At the PET-OMat-S (machine-learned potential) level, SrPbSeO6 (P312) shows a lowest optical phonon at the zone centre (negative if imaginary) of 85.50 cm⁻¹.

At the HSE level, chalcopyrite AgGaS2 (I-42d) (-1.5% biaxial strain in the (110) plane) shows a lowest optical phonon at the zone centre (negative if imaginary) of 36.55 cm⁻¹.

At the GGA-PBEsol level, tetragonal ZnAgAsO4 (No. 82) shows a lowest optical phonon at the zone centre (negative if imaginary) of 45.00 cm⁻¹, a mean electronic relative permittivity of 3.949, a long-wavelength refractive index (mean over directions) of 1.987 and a birefringence (extraordinary less ordinary index) of -0.096.

According to GGA-PBEsol, NaLiCu2Br4 (I222) (remark: doubtful: it relaxed to a cell whose proportions differ from the given one's by over 8%) has a lowest optical phonon at the zone centre (negative if imaginary) of 18.16 cm⁻¹, a mean electronic relative permittivity of 4.027 and a long-wavelength refractive index (mean over directions) of 2.007.

According to r²SCAN, tetragonal MoHf2 (No. 139) has a lowest optical phonon at the zone centre (negative if imaginary) of 90.21 cm⁻¹.

At the HSE06+D3 level, trigonal W2HfO8 (No. 164) ((0001) biaxial strain, ε = -1.6%) shows a lowest optical phonon at the zone centre (negative if imaginary) of 30.16 cm⁻¹.

According to HSE, orthorhombic PdPtMg2 (No. 65) has a lowest optical phonon at the zone centre (negative if imaginary) of 63.48 cm⁻¹.

According to BEEF-vdW, tetragonal Sc2AgAsSe2 (No. 119) (in the unit cell of AgGa2AsSe2) has a lowest optical phonon at the zone centre (negative if imaginary) of -30.37 cm⁻¹.

According to MACE-MPA-0 (machine-learned potential), tetragonal Ag2SrGeP (No. 107) has a lowest optical phonon at the zone centre (negative if imaginary) of 50.93 cm⁻¹.

According to r²SCAN, Ti5Al (Cmmm) has a lowest optical phonon at the zone centre (negative if imaginary) of 174.7 cm⁻¹.

At the GGA-PBEsol level, Ti3MoN2 (Imm2) shows a lowest optical phonon at the zone centre (negative if imaginary) of 176.1 cm⁻¹, an electron-phonon coupling constant λ of 0.567 and an electrons' mean free path at 300 K of 2.483 nm.

According to GGA-PBEsol, triclinic AgTiF6 (No. 2) ((001) biaxial strain, ε = +1%) has a lowest optical phonon at the zone centre (negative if imaginary) of 67.74 cm⁻¹.